Simulation summary

Task: estimate the r²SCAN result for monoclinic W$_{2}$Rh$_{3}$Pt$_{3}$ [Pm].
Answer: stiffness coefficient c$_{44}$ 83.4 GPa, stiffness coefficient c$_{55}$ 134 GPa, stiffness coefficient c$_{66}$ 74.9 GPa, stiffness coefficient c$_{15}$ 1.2 GPa, stiffness coefficient c$_{25}$ 0.5 GPa and stiffness coefficient c$_{35}$ 1.2 GPa

Task: estimate the r²SCAN result for tetragonal Y$_{3}$Pt$_{12}$Sb [P4/mmm].
Answer: stiffness coefficient c$_{11}$ 255 GPa, stiffness coefficient c$_{12}$ 161 GPa, stiffness coefficient c$_{13}$ 161 GPa, stiffness coefficient c$_{33}$ 256 GPa, stiffness coefficient c$_{44}$ 83.1 GPa and stiffness coefficient c$_{66}$ 83.1 GPa

Task: estimate the r²SCAN result for triclinic Cu$_{9}$O$_{2}$(PO$_{4}$)$_{4}$(OH)$_{2}$ [P$\bar{1}$].
Answer: stiffness coefficient c$_{11}$ 247 GPa, stiffness coefficient c$_{12}$ 80.6 GPa, stiffness coefficient c$_{13}$ 80.5 GPa, stiffness coefficient c$_{22}$ 162 GPa, stiffness coefficient c$_{23}$ 70.3 GPa and stiffness coefficient c$_{33}$ 142 GPa

Task: estimate the r2SCAN+U and HSE06 result for monoclinic SrMoF$_{7}$ [P2$_{1}$].
Answer: stiffness coefficient c$_{46}$ -4.6 GPa

Task: estimate the r²SCAN result for orthorhombic SrLaAgSi$_{3}$ [Fmmm].
Answer: stiffness coefficient c$_{11}$ 168 GPa, stiffness coefficient c$_{12}$ 37.4 GPa, stiffness coefficient c$_{13}$ 47.2 GPa, stiffness coefficient c$_{22}$ 109 GPa, stiffness coefficient c$_{23}$ 36.3 GPa and stiffness coefficient c$_{33}$ 164 GPa

Task: estimate the r²SCAN result for rhombohedral Zn$_{2}$Sc$_{2}$O$_{5}$ [R3m].
Answer: stiffness coefficient c$_{11}$ 259 GPa, stiffness coefficient c$_{12}$ 159 GPa, stiffness coefficient c$_{13}$ 92.8 GPa, stiffness coefficient c$_{33}$ 255 GPa, stiffness coefficient c$_{44}$ 47.4 GPa and stiffness coefficient c$_{14}$ -2.1 GPa

Task: estimate the r²SCAN result for rock-salt HoSe [Fm-3m].
Answer: stiffness coefficient c$_{11}$ 224 GPa, stiffness coefficient c$_{12}$ 23.9 GPa and stiffness coefficient c$_{44}$ 14.8 GPa

Task: estimate the r²SCAN result for orthorhombic copper(II) oxysulfate [Pnnm].
Answer: stiffness coefficient c$_{11}$ 124 GPa, stiffness coefficient c$_{12}$ 41.7 GPa, stiffness coefficient c$_{13}$ 52.6 GPa, stiffness coefficient c$_{22}$ 63.7 GPa, stiffness coefficient c$_{23}$ 34.6 GPa and stiffness coefficient c$_{33}$ 138 GPa

Q: What does r2SCAN+U give for MnSiO3 [P21/c]?
A: The stiffness coefficient c$_{44}$ is 56.7 GPa, the stiffness coefficient c$_{55}$ is 67.0 GPa, the stiffness coefficient c$_{66}$ is 55.7 GPa, the stiffness coefficient c$_{15}$ is -25.9 GPa, the stiffness coefficient c$_{25}$ is -13.1 GPa and the stiffness coefficient c$_{35}$ is -43.3 GPa.

Task: estimate the r2SCAN+rVV10 result for monoclinic C$_{8}$H$_{8}$CuN$_{6}$O$_{4}$ [P2$_{1}$/c].
Answer: stiffness coefficient c$_{11}$ 38.0 GPa, stiffness coefficient c$_{12}$ 9.9 GPa, stiffness coefficient c$_{13}$ 11.1 GPa, stiffness coefficient c$_{22}$ 22.2 GPa, stiffness coefficient c$_{23}$ 11.9 GPa and stiffness coefficient c$_{33}$ 46.8 GPa

Q: What does r²SCAN give for Sr2YBiCu2O7 [Ima2, No. 46]?
A: The stiffness coefficient c$_{44}$ is 68.4 GPa, the stiffness coefficient c$_{55}$ is 47.8 GPa and the stiffness coefficient c$_{66}$ is 38.0 GPa.

Task: estimate the r²SCAN result for Bi3(TeO6)(BO3) [P63].
Answer: stiffness coefficient c$_{11}$ 127 GPa, stiffness coefficient c$_{12}$ 37.6 GPa, stiffness coefficient c$_{13}$ 51.3 GPa, stiffness coefficient c$_{33}$ 100 GPa and stiffness coefficient c$_{44}$ 36.9 GPa

Q: What does r2SCAN+rVV10 give for orthorhombic Y$_{4}$InS$_{2}$ [Cmcm]?
A: The stiffness coefficient c$_{11}$ is 126 GPa, the stiffness coefficient c$_{12}$ is 63.8 GPa, the stiffness coefficient c$_{13}$ is 43.0 GPa, the stiffness coefficient c$_{22}$ is 110 GPa, the stiffness coefficient c$_{23}$ is 57.7 GPa and the stiffness coefficient c$_{33}$ is 137 GPa.

Q: What does r²SCAN give for tetragonal ScRh$_{2}$Sn [I4/mmm]?
A: The stiffness coefficient c$_{11}$ is 259 GPa, the stiffness coefficient c$_{12}$ is 119 GPa, the stiffness coefficient c$_{13}$ is 140 GPa, the stiffness coefficient c$_{33}$ is 235 GPa, the stiffness coefficient c$_{44}$ is 91.4 GPa and the stiffness coefficient c$_{66}$ is 116 GPa.

Task: estimate the r2SCAN+rVV10 result for monoclinic Sr$_{3}$Mg$_{2}$Bi$_{4}$ [C2/m].
Answer: stiffness coefficient c$_{44}$ 27.7 GPa, stiffness coefficient c$_{55}$ 23.2 GPa, stiffness coefficient c$_{66}$ 18.3 GPa, stiffness coefficient c$_{15}$ 4.1 GPa, stiffness coefficient c$_{25}$ -1.1 GPa and stiffness coefficient c$_{35}$ 5.3 GPa

Task: estimate the r²SCAN result for monoclinic Ca$_{2}$YRuO$_{6}$ [Pc].
Answer: stiffness coefficient c$_{46}$ 5.5 GPa

Q: What does r²SCAN give for orthorhombic Ti$_{5}$Nb$_{3}$ [Pmm2]?
A: The stiffness coefficient c$_{11}$ is 182 GPa, the stiffness coefficient c$_{12}$ is 97.8 GPa, the stiffness coefficient c$_{13}$ is 90.4 GPa, the stiffness coefficient c$_{22}$ is 181 GPa, the stiffness coefficient c$_{23}$ is 94.1 GPa and the stiffness coefficient c$_{33}$ is 163 GPa.

Task: estimate the r²SCAN result for orthorhombic Zr$_{2}$Zn$_{3}$Ga$_{3}$ [Pmmm].
Answer: stiffness coefficient c$_{44}$ 79.9 GPa, stiffness coefficient c$_{55}$ 81.1 GPa and stiffness coefficient c$_{66}$ 84.1 GPa

Q: What does r2SCAN+U give for monoclinic CaLaMnCrO$_{6}$ [Pc]?
A: The stiffness coefficient c$_{46}$ is 1.4 GPa.

Q: What does r2SCAN+rVV10 give for monoclinic C$_{10}$H$_{22}$N$_{4}$O$_{10}$ [C2]?
A: The stiffness coefficient c$_{44}$ is 3.3 GPa, the stiffness coefficient c$_{55}$ is 17.8 GPa, the stiffness coefficient c$_{66}$ is 2.0 GPa, the stiffness coefficient c$_{15}$ is -3.1 GPa, the stiffness coefficient c$_{25}$ is -0.1 GPa and the stiffness coefficient c$_{35}$ is 0.4 GPa.

Task: estimate the r²SCAN result for tetragonal MgSc$_{3}$S$_{4}$ [I4/mmm].
Answer: stiffness coefficient c$_{11}$ 225 GPa, stiffness coefficient c$_{12}$ 40.4 GPa, stiffness coefficient c$_{13}$ 32.2 GPa, stiffness coefficient c$_{33}$ 233 GPa, stiffness coefficient c$_{44}$ 44.4 GPa and stiffness coefficient c$_{66}$ 44.3 GPa

Task: estimate the r2SCAN+rVV10 result for Ti2CBi [Pmmn].
Answer: stiffness coefficient c$_{44}$ 21.1 GPa and stiffness coefficient c$_{66}$ 72.0 GPa

Q: What does r²SCAN give for monoclinic Y$_{6}$SnS$_{5}$ [C2/m]?
A: The stiffness coefficient c$_{44}$ is 71.0 GPa, the stiffness coefficient c$_{55}$ is 72.2 GPa, the stiffness coefficient c$_{66}$ is 53.0 GPa, the stiffness coefficient c$_{15}$ is -27.3 GPa, the stiffness coefficient c$_{25}$ is 26.2 GPa and the stiffness coefficient c$_{35}$ is 0.2 GPa.

Q: What does r²SCAN give for monoclinic Cr$_{3}$Se$_{4}$?
A: The stiffness coefficient c$_{46}$ is 0.0 GPa.

Q: What does r²SCAN give for orthorhombic BaPdPt [Imma]?
A: The stiffness coefficient c$_{44}$ is 37.3 GPa, the stiffness coefficient c$_{55}$ is 41.5 GPa and the stiffness coefficient c$_{66}$ is 25.5 GPa.

Task: estimate the r²SCAN result for monoclinic CaLa$_{2}$RuO$_{6}$ [P2$_{1}$/c].
Answer: stiffness coefficient c$_{46}$ -3.5 GPa

Task: estimate the r²SCAN result for LiGa [Fd-3m].
Answer: stiffness coefficient c$_{11}$ 87.2 GPa, stiffness coefficient c$_{12}$ 33.1 GPa and stiffness coefficient c$_{44}$ 61.0 GPa

Task: estimate the r2SCAN+U result for Zn2Mn(PO4)2 [P-1].
Answer: stiffness coefficient c$_{24}$ -5.1 GPa, stiffness coefficient c$_{25}$ 6.3 GPa, stiffness coefficient c$_{26}$ -2.1 GPa, stiffness coefficient c$_{34}$ 10.5 GPa, stiffness coefficient c$_{35}$ 14.5 GPa and stiffness coefficient c$_{36}$ -0.7 GPa

Q: What does r²SCAN give for rhombohedral Sc$_{8}$Ge$_{3}$Se$_{4}$S [R$\bar{3}$m]?
A: The stiffness coefficient c$_{11}$ is 157 GPa, the stiffness coefficient c$_{12}$ is 43.6 GPa, the stiffness coefficient c$_{13}$ is 52.6 GPa, the stiffness coefficient c$_{33}$ is 146 GPa, the stiffness coefficient c$_{44}$ is 67.5 GPa and the stiffness coefficient c$_{14}$ is -15.0 GPa.

Q: What does r²SCAN give for monoclinic CaFeSi$_{2}$ [P2$_{1}$/m]?
A: The stiffness coefficient c$_{11}$ is 218 GPa, the stiffness coefficient c$_{12}$ is 40.2 GPa, the stiffness coefficient c$_{13}$ is 24.6 GPa, the stiffness coefficient c$_{22}$ is 179 GPa, the stiffness coefficient c$_{23}$ is 53.7 GPa and the stiffness coefficient c$_{33}$ is 155 GPa.

Task: estimate the r²SCAN result for tetragonal Sc$_{5}$Mg$_{2}$RhPt$_{2}$ [P4/mbm].
Answer: stiffness coefficient c$_{11}$ 110 GPa, stiffness coefficient c$_{12}$ 80.8 GPa, stiffness coefficient c$_{13}$ 80.4 GPa, stiffness coefficient c$_{33}$ 135 GPa, stiffness coefficient c$_{44}$ 37.1 GPa and stiffness coefficient c$_{66}$ 29.9 GPa

Task: estimate the r2SCAN+rVV10 result for AgP10 [P-1].
Answer: stiffness coefficient c$_{45}$ -2.0 GPa, stiffness coefficient c$_{46}$ 1.6 GPa and stiffness coefficient c$_{56}$ 1.9 GPa